| formula | space group | theory | result |
|---|---|---|---|
| HgV₂O₆ | C2/m | r2SCAN+U | unit cell volume 226.8 Å³; number of formula units Z 2; volume per atom 12.60 Å³ |
| MgAs₂Se₄ | R-3m | r2SCAN+rVV10 | unit cell volume (hexagonal axes) 473.6 Å³; number of atoms in the cell 21 |
| Ca3GeO | P-62c | r²SCAN | unit cell volume (Z = 4) 421.6 Å³ |
| LiMgLa₂Rh₂Si₄ | C222 | PET-OMat-S (machine-learned potential) | unit cell volume 369.1 Å³; number of atoms in the cell 20 |
| Zr₂SnHfO₈ | I-42m | MACE-MPA-0 (machine-learned potential) | unit cell volume 280.7 Å³; number of atoms in the cell 24 |
| ZrAu₄ | Pnma | r²SCAN | unit cell volume 361.4 Å³; number of formula units Z 4 |
| MgPd5P4 | P21/c | r2SCAN+rVV10 | unit cell volume (60 atoms) 946.2 Å³ |
| Al2Si2B2O5N2(PO4)(OH) | P1 | r²SCAN | unit cell volume 457.2 Å³; number of formula units Z 2; volume per atom 11.43 Å³ |
| Ga₂SeS | P-3m1 | r2SCAN+rVV10 | unit cell volume 184.4 Å³; number of formula units Z 2 |
| L21 NbCo₂Al | - | PBEsol | unit cell volume (16 atoms) 204.4 Å³ |
| NbS₂ | Pa-3 | r2SCAN+D3(BJ) | unit cell volume (12 atoms) 222.3 Å³ |
| La₂CSe | P6₃/mmc | mBEEF | unit cell volume 198.6 Å³; number of formula units Z 2; volume per atom 24.82 Å³ |
| V₄(BO₄)(PO₄) | F-43m | r2SCAN+U | unit cell volume (56 atoms) 518.6 Å³ |
| Cu | Fm-3m | rVV10 | unit cell volume 48.71 Å³; number of atoms in the cell 4 |
| HfSnS₂ | R-3m | SOGGA | unit cell volume (hexagonal axes, Z = 3) 267.0 Å³ |
| RbCeGa₈ | Cmmm | r²SCAN | unit cell volume 421.0 Å³; number of atoms in the cell 20; volume per atom 21.05 Å³ |
| LiBeSb | P6₃mc | r²SCAN | unit cell volume (Z = 2) 101.5 Å³ |
| NpTe₂ | P4/nmm | r²SCAN | unit cell volume 182.9 Å³; number of atoms in the cell 6; volume per atom 30.48 Å³ |
| ScZrCo₂In | Cmmm | MACE-MPA-0 (machine-learned potential) | unit cell volume (20 atoms) 342.1 Å³ |
| Li₂Gd₂Si₃ | Cmcm | PBE+U | unit cell volume (Z = 4) 527.8 Å³; volume per atom 18.85 Å³ |
| Ti3Ru4Ta | Pmmm | PBEsol | unit cell volume 115.9 Å³; number of formula units Z 1 |
| BeAg₂SnS₄ | I-4 | PBEsol | unit cell volume 328.9 Å³; number of formula units Z 2 |
| Ba₃Er₄O₉ | R32 | PBE | unit cell volume (hexagonal axes) 811.7 Å³; number of formula units Z 3 |
| HfW₂TiO₈ | Pmmm | PBE | unit cell volume 140.1 Å³; number of formula units Z 1; volume per atom 11.68 Å³ |
| Cs₃Li₃P₂ | R-3m | r²SCAN | unit cell volume (hexagonal axes) 772.8 Å³; number of formula units Z 3; volume per atom 32.20 Å³ |
| Rh2NbAl | P4/mmm | r²SCAN | unit cell volume 57.72 Å³; number of atoms in the cell 4 |
| Mg₃Al₂O₃N₂ | R3m | HSE06+D3 | unit cell volume (hexagonal axes, Z = 3) 289.8 Å³ |
| Pd₂HfIn | Fm-3m | BLYP | unit cell volume (Z = 4) 301.8 Å³ |
| PdAuSnSb | P3m1 | SevenNet-l3i5 (machine-learned potential) | unit cell volume 89.66 Å³; number of atoms in the cell 4 |
| Sr4Bi2ScAlO12 | P-1 | r2SCAN+rVV10 | unit cell volume (20 atoms) 261.2 Å³; volume per atom 13.06 Å³ |
| TaSiC₂ | R3m | PBE | unit cell volume (hexagonal axes) 149.2 Å³; number of atoms in the cell 12; volume per atom 12.43 Å³ |
| rock-salt HfC | Fm-3m | PBEsol | unit cell volume 97.66 Å³; number of atoms in the cell 8 |